At the Boltzmann equation in the hybrid HSE06, with In's mass set to 63.5 level, chalcopyrite CuInS2 (space group I-42d, tetragonal) (temperature: 300, mass of: In, mass: 63.5) shows an off-diagonal share of the phonon thermal conductivity at room temperature in an HSE06 BTE calculation with the mass of one atomic species changed of 2.22 %, a 4ph share of the total scattering rate of heat-carrying phonons at room temperature (HSE06 phonon BTE, mass substitution on one element) of 18.2 %, a phonon mean free path at 50% cumulative lattice thermal conductivity at room temperature (BTE, HSE06, one element's mass changed) of 182.3 nm, a κ_lat(300 K) along the a axis from the BTE with HSE06 force constants and mass substitution on one element of 7.03 W/mK, a HSE06 phonon thermal conductivity in the b direction at room temperature from Boltzmann transport theory with one element's mass artificially altered of 7.03 W/mK and a κph parallel to c at room temperature from the Peierls–Boltzmann equation at the HSE06 level, with one element assigned a different mass of 7.53 W/mK.